DFT results

- Na₂MnCl₄ (Pbam): r2SCAN+U Pugh's ratio B/G 2.17, longitudinal elastic wave velocity (vl) 4.34 km/s, transverse sound velocity 2.32 km/s, mean sound speed 2.59 km/s, TD 273 K, minimum lattice thermal conductivity 0.62 W/mK
- Sn3Te4 (C2/m): r2SCAN+rVV10 (remark: metallic, and in good metals electrons carry most of the heat) Pugh's ratio B/G 3.37, longitudinal elastic wave velocity (vl) 2.68 km/s, transverse sound velocity 1.24 km/s, mean sound speed 1.39 km/s, TD 131 K, minimum lattice thermal conductivity 0.29 W/mK
- Ca2MgPt3Zn4 (P-4m2): r2SCAN (remark: metallic, and in good metals electrons carry most of the heat) Pugh's ratio B/G 3.33, longitudinal elastic wave velocity (vl) 3.84 km/s, transverse sound velocity 1.78 km/s, mean sound speed 2.00 km/s, TD 224 K, minimum lattice thermal conductivity 0.58 W/mK
- Ca₂Ni₃Rh (R-3m): r2SCAN (remark: metallic, and in good metals electrons carry most of the heat) Pugh's ratio B/G 2.21, longitudinal elastic wave velocity (vl) 5.28 km/s, transverse sound velocity 2.81 km/s, mean sound speed 3.14 km/s, TD 374 K, minimum lattice thermal conductivity 0.97 W/mK
- CaP₆N₁₂H₄ (Cmce): r2SCAN Pugh's ratio B/G 1.40, longitudinal elastic wave velocity (vl) 8.53 km/s, transverse sound velocity 5.16 km/s, mean sound speed 5.70 km/s, TD 781 K, minimum lattice thermal conductivity 2.2 W/mK
- Mg₇Zr (I4/mmm): r2SCAN (remark: metallic, and in good metals electrons carry most of the heat) Pugh's ratio B/G 1.48, longitudinal elastic wave velocity (vl) 6.02 km/s, transverse sound velocity 3.59 km/s, mean sound speed 3.97 km/s, TD 420 K, minimum lattice thermal conductivity 0.93 W/mK
- Co₄Ni₈Pt (C2/m): r2SCAN (remark: metallic, and in good metals electrons carry most of the heat) Pugh's ratio B/G 2.48, longitudinal elastic wave velocity (vl) 5.66 km/s, transverse sound velocity 2.90 km/s, mean sound speed 3.25 km/s, TD 435 K, minimum lattice thermal conductivity 1.3 W/mK
- Mg₃VO₄ (P2/c): r2SCAN+U Pugh's ratio B/G 1.35, longitudinal elastic wave velocity (vl) 9.11 km/s, transverse sound velocity 5.57 km/s, mean sound speed 6.15 km/s, TD 864 K, minimum lattice thermal conductivity 2.5 W/mK
- La₅Sb₄S (I4/m): r2SCAN+rVV10 (remark: metallic, and in good metals electrons carry most of the heat) Pugh's ratio B/G 1.74, longitudinal elastic wave velocity (vl) 4.20 km/s, transverse sound velocity 2.40 km/s, mean sound speed 2.66 km/s, TD 247 K, minimum lattice thermal conductivity 0.49 W/mK
- tantalum(V) fluoride (C2/m): r2SCAN+rVV10 Pugh's ratio B/G 1.16, longitudinal elastic wave velocity (vl) 2.72 km/s, transverse sound velocity 1.72 km/s, mean sound speed 1.90 km/s, TD 239 K, minimum lattice thermal conductivity 0.61 W/mK
- BaSi₂P₂ (P4₂mc): r2SCAN Pugh's ratio B/G 1.51, longitudinal elastic wave velocity (vl) 5.70 km/s, transverse sound velocity 3.38 km/s, mean sound speed 3.74 km/s, TD 389 K, minimum lattice thermal conductivity 0.84 W/mK
- Ba8PdAg2Au (P2/m): r2SCAN (remark: metallic, and in good metals electrons carry most of the heat) Pugh's ratio B/G 2.25, longitudinal elastic wave velocity (vl) 2.29 km/s, transverse sound velocity 1.21 km/s, mean sound speed 1.36 km/s, TD 110 K, minimum lattice thermal conductivity 0.19 W/mK
- C₈H₁₂N₂NiO₄S (Pmc2₁): r2SCAN+rVV10 Pugh's ratio B/G 2.99, longitudinal elastic wave velocity (vl) 5.52 km/s, transverse sound velocity 2.65 km/s, mean sound speed 2.98 km/s, TD 432 K, minimum lattice thermal conductivity 1.4 W/mK
- Mg₃Ag₄Ga₂ (C2/m): r2SCAN (remark: metallic, and in good metals electrons carry most of the heat) Pugh's ratio B/G 3.30, longitudinal elastic wave velocity (vl) 3.89 km/s, transverse sound velocity 1.81 km/s, mean sound speed 2.04 km/s, TD 232 K, minimum lattice thermal conductivity 0.61 W/mK
- Rb₂LiSbCl₆ (Fm-3m): r2SCAN+rVV10 Pugh's ratio B/G 1.91, longitudinal elastic wave velocity (vl) 3.78 km/s, transverse sound velocity 2.10 km/s, mean sound speed 2.34 km/s, TD 232 K, minimum lattice thermal conductivity 0.49 W/mK
- BaZn(BO₃)F (P-6): r2SCAN Pugh's ratio B/G 2.87, longitudinal elastic wave velocity (vl) 5.25 km/s, transverse sound velocity 2.56 km/s, mean sound speed 2.88 km/s, TD 359 K, minimum lattice thermal conductivity 1.0 W/mK
- Cu2U3Se7 (P63): r2SCAN Pugh's ratio B/G 1.82, longitudinal elastic wave velocity (vl) 3.72 km/s, transverse sound velocity 2.10 km/s, mean sound speed 2.33 km/s, TD 246 K, minimum lattice thermal conductivity 0.55 W/mK
- La₂NiPdZn₄ (Amm2): r2SCAN (remark: metallic, and in good metals electrons carry most of the heat) Pugh's ratio B/G 2.94, longitudinal elastic wave velocity (vl) 3.82 km/s, transverse sound velocity 1.85 km/s, mean sound speed 2.08 km/s, TD 231 K, minimum lattice thermal conductivity 0.58 W/mK
- CaRu₂Ga₂B (P4/mmm): r2SCAN (remark: metallic, and in good metals electrons carry most of the heat) Pugh's ratio B/G 1.60, longitudinal elastic wave velocity (vl) 6.01 km/s, transverse sound velocity 3.51 km/s, mean sound speed 3.89 km/s, TD 461 K, minimum lattice thermal conductivity 1.1 W/mK
- CoTi₂S₄ (C2/m): r2SCAN Pugh's ratio B/G 1.37, longitudinal elastic wave velocity (vl) 6.30 km/s, transverse sound velocity 3.83 km/s, mean sound speed 4.23 km/s, TD 497 K, minimum lattice thermal conductivity 1.2 W/mK
- CrMnCuAu (I-4m2): r2SCAN (remark: metallic, and in good metals electrons carry most of the heat) Pugh's ratio B/G 2.07, longitudinal elastic wave velocity (vl) 4.37 km/s, transverse sound velocity 2.37 km/s, mean sound speed 2.64 km/s, TD 322 K, minimum lattice thermal conductivity 0.85 W/mK
- SrCaFe₂As₂F₂ (P4mm): r2SCAN Pugh's ratio B/G 1.70, longitudinal elastic wave velocity (vl) 4.91 km/s, transverse sound velocity 2.82 km/s, mean sound speed 3.13 km/s, TD 360 K, minimum lattice thermal conductivity 0.87 W/mK
- ScHf₂Co₂ (P4/mbm): r2SCAN (remark: metallic, and in good metals electrons carry most of the heat) Pugh's ratio B/G 4.70, longitudinal elastic wave velocity (vl) 3.91 km/s, transverse sound velocity 1.59 km/s, mean sound speed 1.80 km/s, TD 208 K, minimum lattice thermal conductivity 0.59 W/mK
- Sr₂TaO₄ (I4/mmm): r2SCAN (remark: metallic, and in good metals electrons carry most of the heat) Pugh's ratio B/G 2.18, longitudinal elastic wave velocity (vl) 5.85 km/s, transverse sound velocity 3.12 km/s, mean sound speed 3.49 km/s, TD 425 K, minimum lattice thermal conductivity 1.1 W/mK